| compound | space group | system | method | remark | result |
|---|---|---|---|---|---|
| tetragonal SrCuMg30O32 | P4/mmm, No. 123 | - | DFT (r2SCAN) | - | first-order pressure coefficient of the electronic gap 2.6 meV/GPa; calculated dE_g/d ln V -0.43 eV; bulk modulus under hydrostatic loading 162 GPa |
| tetragonal MgZrN2 | I41/amd, No. 141 | interstitial zirconium (Zr_i) | hybrid DFT (HSE06) | further charges may be stable | (+4/+3) thermodynamic transition level above the valence band edge 1.57 eV; (+4/+3) thermodynamic transition level below the conduction band edge 0.03 eV; (+3/+2) thermodynamic transition level above the valence band edge 1.58 eV; (+3/+2) thermodynamic transition level below the conduction band edge 0.01 eV; (+2/+1) thermodynamic transition level above the valence band edge 1.60 eV; (+2/+1) thermodynamic transition level below the conduction band edge 0.00 eV |
| CrTa2O5N | Cmmm | - | r²SCAN+U | - | calculated smallest direct gap 2.00 eV; calculated band gap including spin-orbit coupling 1.88 eV |
| Cs3TeO4Cl | P-43m | - | r²SCAN+rVV10 | - | principal EFG component Vzz at the Cs site -8.96 ×10²¹ V/m²; (Vxx − Vyy)/Vzz at the Cs site 0.00; abs(CQ) for Cs 0.743 MHz; position of the highest-frequency peak in the cesium NQR spectrum 0.159 MHz; principal EFG component Vzz at the Te site 0.00 ×10²¹ V/m²; principal EFG component Vzz at the Cl site 0.00 ×10²¹ V/m² |
| tetragonal KHBr2 | I4/mcm, No. 140 | sulfur incorporated on the bromine sublattice (S_Br), 1 out of 16 | PET-OMat-S (machine-learned potential) | - | substitution energy 1.7 eV |
| triclinic ordered Al0.2In0.8P0.8Sb0.2 | P1, No. 1 | - | hybrid DFT (HSE06) | - | calculated E_gap 1.5 eV |
| monoclinic CoNi3Si4 | P21/m, No. 11 | neutral missing nickel atom (v_Ni), in the nickel-rich limit, 2e position at fractional coordinates 0.51, 0.25, 0.6 | DFT (r2SCAN) | - | unrelaxed formation energy E_f 2.34 eV; net moment change 0.0 μB |
| cubic titanium carbide (100)/tetragonal HgCdTe2 (001) [zincblende (100)] junction | - | - | r²SCAN+rVV10 | this method failed a lab check: work of separation | work of separation per unit area 0.44 J/m^2 |
| calcite-type CoCO3 | - | - | r²SCAN+U | - | cobalt 3d occupation number per atom 7.2; Co 3d-band center vs. VBM (occupied states) -2.44 eV; carbon 2p occupation number per atom 1.4; C 2p-band center vs. VBM (occupied states) -6.97 eV; oxygen 2p occupation number per atom 4.8; O 2p-band center vs. VBM (occupied states) -4.19 eV |
| tetragonal Sc2Au2In | P4/mbm, No. 127 | - | DFT (r2SCAN) | - | compression modulus 105 GPa |
| orthorhombic DyNiGa2 | Cmcm, No. 63 | (0 0 1) slab, top layer Ga, then DyNi | DFT (r2SCAN) | - | E_vac − EF 4.3 eV |
| orthorhombic KPtPaSe3 | Cmcm, No. 63 | - | hybrid DFT (HSE06) | - | calculated E_gap 1.3 eV |
| tetragonal strontium hydride bromide (001)/cubic aluminum phosphide (110) junction | - | - | r²SCAN+rVV10 | - | work of separation per unit area 0.17 J/m^2; smallest cross-interface atomic separation 3.43 Å; interface dipole -0.04 eV |
| hexagonal K5AuAs2 | P63/mmc, No. 194 | - | r²SCAN + spin-orbit coupling | The undoped crystal's own electrons and holes change the coefficient by 10 μV/K or more up to 10¹⁸ per cm³ at 600 K and up to 10¹⁹ at 900 K, and the second set's often at heavier doping and lower temperature too. Those values, of which some even have their sign reversed, hang on the gap, and on giving electrons and holes the same relaxation time. r2SCAN usually makes a gap too narrow. HSE06 gives these bands a gap of 1.00 eV | Seebeck coefficient at zero doping and 600 K with 1/τ(E) ∝ DOS(E) -570 μV K⁻¹; Seebeck coefficient at zero doping and 900 K with 1/τ(E) ∝ DOS(E) -372 μV K⁻¹ |
| CaMnReO8 | Cm | - | r²SCAN+rVV10 | - | cell volume per atom 15 Å³/atom |
| tetragonal Ta2NbGa | P4/mmm, No. 123 | - | DFT (r2SCAN) | - | tantalum 5d density of states at the Fermi energy per eV per tantalum atom 0.60; niobium 4d density of states at the Fermi energy per eV per niobium atom 0.38; gallium 4s density of states at the Fermi energy per eV per gallium atom 0.015; gallium 4p density of states at the Fermi energy per eV per gallium atom 0.12 |